Simulation summary

At the PBEsol level, orthorhombic CsYTe2 in Cmcm shows a mean atomic volume of 37.8 Å³/atom.
At the r2SCAN level, rhombohedral ZnTeF6 in R-3 shows an electron mass m* in the basal (ab) plane of 1.2 m_e and an effective mass of electrons along the crystallographic c axis of 0.82 m_e.
At the r2SCAN level, a (0 0 1)-oriented surface of triclinic Na3SbO in P-1 (remark: perhaps lowered by a distortion) shows a specific surface energy of 0.42 J m-2.
According to r2SCAN, tetragonal Sc2IrPt in P4/mmm has a 3d orbital population per Sc atom (occupied states) of 1.8, an occupied Sc 3d band centre relative to E_F of -3.20 eV, a 5d orbital population per Ir atom (occupied states) of 8.1, an occupied Ir 5d band centre relative to E_F of -3.22 eV, a 5d orbital population per Pt atom (occupied states) of 9.0 and an occupied Pt 5d band centre relative to E_F of -3.89 eV.